Within r2SCAN, ZrVSi$_{2}$ (space group P4/mmm) is found to have a frequency of the lowest Γ-point optical mode (negative values denote imaginary frequencies) of 113.1 cm^-1, an e-ph resistivity at room temperature (I ∥ ab) of 112.5 uOhm cm, a phonon-limited resistivity along the c axis at room temperature of 78.23 uOhm cm, a λ$_{ep}$ of 1.347 and an electronic mean free path at room temperature of 1.797 nm.
Within PET-MAD-S 1.6 (machine-learned potential), MgGeN$_{2}$ (space group P3m1) is found to have a frequency of the lowest Γ-point optical mode (negative values denote imaginary frequencies) of 171.6 cm^-1, a Tr(κ$_{L}$)/3 at room temperature of 54.84 W/m·K, a basal-plane (⊥ c) lattice thermal conductivity at room temperature of 60.32 W/m·K, a lattice thermal conductivity κ$_{L}$ along c at room temperature of 43.86 W/m·K and an orientation-averaged phonon thermal conductivity at room temperature for isotopically pure material of 61.64 W/m·K.
Within GFN1-xTB (tight binding), CaF2-type NiSi$_{2}$ (at 2 GPa) is found to have a frequency of the lowest Γ-point optical mode (negative values denote imaginary frequencies) of 186.1 cm^-1.
Within PBE, HfZrCSi (space group P4/mmm) is found to have a frequency of the lowest Γ-point optical mode (negative values denote imaginary frequencies) of 47.45 cm^-1.
Within PBEsol, NaSc2AgO4 (space group C2/m) is found to have a frequency of the lowest Γ-point optical mode (negative values denote imaginary frequencies) of 46.24 cm^-1.
rock-salt BaS (space group Fm$\bar{3}$m) (+1.5% biaxial strain parallel to (111)) was studied in PBEsol, where its frequency of the lowest Γ-point optical mode (negative values denote imaginary frequencies) equals 139.3 cm^-1, its Tr(κ$_{L}$)/3 at room temperature equals 6.677 W/m·K, its basal-plane (⊥ c) lattice thermal conductivity at room temperature equals 6.631 W/m·K, its lattice thermal conductivity κ$_{L}$ along c at room temperature equals 6.769 W/m·K and its orientation-averaged phonon thermal conductivity at room temperature for isotopically pure material equals 6.706 W/m·K.
Within PBEsol, GaAl$_{2}$P$_{3}$ (space group P3m1) is found to have a frequency of the lowest Γ-point optical mode (negative values denote imaginary frequencies) of 78.42 cm^-1, a Tr(κ$_{L}$)/3 at room temperature of 44.27 W/m·K, a basal-plane (⊥ c) lattice thermal conductivity at room temperature of 50.05 W/m·K, a lattice thermal conductivity κ$_{L}$ along c at room temperature of 32.70 W/m·K and an orientation-averaged phonon thermal conductivity at room temperature for isotopically pure material of 45.27 W/m·K.
Within PBEsol, C (space group Fd$\bar{3}$m) (-2% biaxial strain parallel to (001)) is found to have a frequency of the lowest Γ-point optical mode (negative values denote imaginary frequencies) of 1342 cm^-1, an average electronic part of the relative permittivity of 5.828, a Tr(κ$_{L}$)/3 at room temperature of 2762 W/m·K, a basal-plane (⊥ c) lattice thermal conductivity at room temperature of 2742 W/m·K, a lattice thermal conductivity κ$_{L}$ along c at room temperature of 2801 W/m·K and an orientation-averaged phonon thermal conductivity at room temperature for isotopically pure material of 3724 W/m·K. Experimentally, unstrained C (diamond, Fd-3m) has an electronic permittivity of 5.7 (from n squared), a thermal conductivity of 2000 W/(m K) and a thermal conductivity of 2000 W/(m K) (293 K).
CdHgSe$_{2}$ (space group R3m) was studied in PET-OMAD-S (machine-learned potential), where its frequency of the lowest Γ-point optical mode (negative values denote imaginary frequencies) equals 25.18 cm^-1.
Ge$_{5}$Si (space group Imm2) (-0.5% biaxial strain parallel to (001)) was studied in PBEsol, where its frequency of the lowest Γ-point optical mode (negative values denote imaginary frequencies) equals 74.04 cm^-1.
Within PBEsol, TaPt$_{2}$Ga (space group Fm$\bar{3}$m) is found to have a frequency of the lowest Γ-point optical mode (negative values denote imaginary frequencies) of 32.15 cm^-1.
Within PBEsol, RhCuIn2 (space group P4/mmm) is found to have a frequency of the lowest Γ-point optical mode (negative values denote imaginary frequencies) of 102.9 cm^-1.
Ba$_{2}$RuTaO$_{6}$ (space group Fm$\bar{3}$m) was studied in PBEsol, where its frequency of the lowest Γ-point optical mode (negative values denote imaginary frequencies) equals 124.0 cm^-1.
GeSi$_{4}$C$_{5}$ (space group I$\bar{4}$m2) was studied in PET-OMat-S (machine-learned potential), where its frequency of the lowest Γ-point optical mode (negative values denote imaginary frequencies) equals 179.2 cm^-1.
Zr$_{3}$CN (space group R3m) was studied in PBEsol, where its frequency of the lowest Γ-point optical mode (negative values denote imaginary frequencies) equals 108.2 cm^-1.
Within PBEsol, TaNbC$_{2}$ (space group P$\bar{6}$m2) is found to have a frequency of the lowest Γ-point optical mode (negative values denote imaginary frequencies) of 118.8 cm^-1.
Within MACE-MPA-0 (machine-learned potential), TaRhAl$_{2}$ (space group P4/mmm) is found to have a frequency of the lowest Γ-point optical mode (negative values denote imaginary frequencies) of 67.52 cm^-1.
Within PBEsol, KYS2 (space group R-3m) is found to have a frequency of the lowest Γ-point optical mode (negative values denote imaginary frequencies) of 106.7 cm^-1, a Tr(κ$_{L}$)/3 at room temperature of 4.938 W/m·K, a basal-plane (⊥ c) lattice thermal conductivity at room temperature of 5.961 W/m·K, a lattice thermal conductivity κ$_{L}$ along c at room temperature of 2.893 W/m·K and an orientation-averaged phonon thermal conductivity at room temperature for isotopically pure material of 4.977 W/m·K.
B$_{2}$NAs (space group P$\bar{4}$m2) (at 9 GPa) was studied in PBEsol, where its frequency of the lowest Γ-point optical mode (negative values denote imaginary frequencies) equals 300.6 cm^-1.
TiTaCu2 (space group P-6m2) was studied in EAM (force field), where its frequency of the lowest Γ-point optical mode (negative values denote imaginary frequencies) equals 55.95 cm^-1.
Within r2SCAN, Pd$_{2}$GeSi (space group P4/mmm) is found to have a frequency of the lowest Γ-point optical mode (negative values denote imaginary frequencies) of -32.53 cm^-1.
MoZr2C2N (space group P3m1) was studied in PET-OMAD-S (machine-learned potential), where its frequency of the lowest Γ-point optical mode (negative values denote imaginary frequencies) equals 127.5 cm^-1.
SrCaScGeO$_{6}$ (space group F$\bar{4}$3m) was studied in MACE-MPA-0 (machine-learned potential), where its frequency of the lowest Γ-point optical mode (negative values denote imaginary frequencies) equals -141.5 cm^-1.
Within PBEsol, MgCdZnS$_{3}$ (space group P3m1) is found to have a frequency of the lowest Γ-point optical mode (negative values denote imaginary frequencies) of 43.40 cm^-1, an average electronic part of the relative permittivity of 5.413, a Tr(κ$_{L}$)/3 at room temperature of 8.804 W/m·K, a basal-plane (⊥ c) lattice thermal conductivity at room temperature of 9.948 W/m·K, a lattice thermal conductivity κ$_{L}$ along c at room temperature of 6.514 W/m·K and an orientation-averaged phonon thermal conductivity at room temperature for isotopically pure material of 9.136 W/m·K.
VMoC (space group R3m) was studied in PBEsol, where its frequency of the lowest Γ-point optical mode (negative values denote imaginary frequencies) equals 209.9 cm^-1.
Within PBEsol, sinoite (Si$_{2}$N$_{2}$O) (at 3 GPa) is found to have a frequency of the lowest Γ-point optical mode (negative values denote imaginary frequencies) of 189.3 cm^-1, a Tr(κ$_{L}$)/3 at room temperature of 76.33 W/m·K and an orientation-averaged phonon thermal conductivity at room temperature for isotopically pure material of 77.43 W/m·K.
V$_{2}$NbMoO$_{8}$ (space group Cmmm) was studied in PET-OMat-S (machine-learned potential) (remark: doubtful: it relaxed to a cell whose proportions differ from the given one's by over 8%), where its frequency of the lowest Γ-point optical mode (negative values denote imaginary frequencies) equals -672.3 cm^-1.
3C-SiC (space group F$\bar{4}$3m) (sheared by +5.4% between the [001] and [110] axes) was studied in PBEsol, where its frequency of the lowest Γ-point optical mode (negative values denote imaginary frequencies) equals 755.2 cm^-1.
LiAlO$_{2}$ (space group R$\bar{3}$m) was studied in PBE, where its frequency of the lowest Γ-point optical mode (negative values denote imaginary frequencies) equals -221.8 cm^-1, its average electronic part of the relative permittivity equals 3.029, its n$_{∞}$ (orientational average) equals 1.740 and its birefringence n$_{∥}$ − n$_{⊥}$ relative to the optic axis equals -0.087. Measurements on LiAlO2 (phase not stated) find a refractive index of 1.624 (at 589 nm, in the basal plane).
ZrAg$_{2}$Zn (space group Fm$\bar{3}$m) was studied in LDA, where its frequency of the lowest Γ-point optical mode (negative values denote imaginary frequencies) equals 117.2 cm^-1.
Within PET-OMat-S (machine-learned potential), LaYRu$_{6}$Si$_{4}$ (space group Pmmm) is found to have a frequency of the lowest Γ-point optical mode (negative values denote imaginary frequencies) of 25.90 cm^-1.
hcp Mg was studied in PBE, where its frequency of the lowest Γ-point optical mode (negative values denote imaginary frequencies) equals 124.8 cm^-1.